First-principles data

[PET-OMAD-S (machine-learned potential)] antifluorite Mg2Sn (space group Fm-3m): unit cell volume (12 atoms) = 305.9 Å³, volume per atom = 25.49 Å³
[PBE+D3(BJ)] CsK3 (space group P4/mmm): unit cell volume = 315.4 Å³, number of formula units Z = 1, volume per atom = 78.84 Å³